DFT results

formula; space group; method; result
rock-salt AgCl; -; r2SCAN+D3(BJ); "unit cell volume 166.6 Å³; number of atoms in the cell 8; volume per atom 20.83 Å³"
Ag₂MnCr₂S₆; C2/m; r²SCAN; unit-cell volume (22 atoms) 451.2 Å³
ZrNbS6; Pm; r²SCAN; "unit cell volume 165.3 Å³; number of formula units Z 1"
BaCF; C2/m; r2SCAN+D3(BJ)-ATM; "conventional cell volume 255.6 Å³; number of atoms in the cell 12; volume per atom 21.30 Å³"
Rb₃AuH₆; I4/mmm; r²SCAN; "cell volume 406.0 Å³; number of formula units Z 2; volume per atom 20.30 Å³"
CoPt₃Al₂; P4mm; MACE-MPA-0 (machine-learned potential); "volume of the conventional unit cell (Z = 1) 84.25 Å³; volume per atom 14.04 Å³"
TaNb3Rh12; Im-3m; r²SCAN; "unit cell volume 463.4 Å³; number of formula units Z 2"
ordered In₀.₅Ga₀.₅N; P3m1; GFN1-xTB (tight binding); "unit cell volume 119.6 Å³; number of atoms in the cell 8"
Ru2Rh4Ni5; P-1; MACE-MPA-0 (machine-learned potential); "volume of the unit cell 141.2 Å³; number of atoms in the cell 11; volume per atom 12.84 Å³"
InAlN₂; P3m1; GGA-PBEsol; "unit-cell volume 103.2 Å³; number of formula units Z 2; volume per atom 12.90 Å³"
Ag7GeO4; F-43m; r²SCAN; "unit cell volume 878.4 Å³; number of atoms in the cell 48"
NaSr₄SnSe₄; I4̄; r²SCAN; "cell volume V 4949 Å³; number of atoms in the cell 160; volume per atom 30.93 Å³"
MoSnPb; Ima2; r²SCAN; "unit-cell volume 261.1 Å³; number of atoms in the cell 12; volume per atom 21.75 Å³"
Cu₄Ga₂O₇; P6₃/mmc; SevenNet-l3i5 (machine-learned potential); cell volume (26 atoms) 295.1 Å³
TiIrHgAl; F4̄3m; rVV10; unit-cell volume (Z = 4) 266.8 Å³
Cu3Te2; P4mm; PET-OMat-S (machine-learned potential); cell volume V (Z = 1) 99.11 Å³
TlF₃; R3̄c; r2SCAN+rVV10; unit-cell volume (hexagonal axes, 24 atoms) 360.0 Å³
La₄GeSi₃; Pmm2; GGA-PBEsol; "cell volume V 200.5 Å³; number of formula units Z 1"
TlGaSe2; I4/mcm; r²SCAN; volume of the unit cell (Z = 4) 427.2 Å³
LaRuCuSn₂; P4/nmm; r²SCAN; "unit-cell volume 218.7 Å³; number of atoms in the cell 10"
zinc-blende InSb; F-43m; PET-MAD-S 1.6 (machine-learned potential); unit-cell volume (8 atoms) 279.6 Å³
ThCo₂B₂; I4/mmm; r²SCAN; unit cell volume (Z = 2) 125.9 Å³
MgAs2Br2; R-3m; HSE06+D3; cell volume V (hexagonal axes, Z = 3) 371.7 Å³
NbWGe₂Si₂; C2/m; PET-MAD-S 1.6 (machine-learned potential); "unit cell volume (12 atoms) 177.1 Å³; volume per atom 14.76 Å³"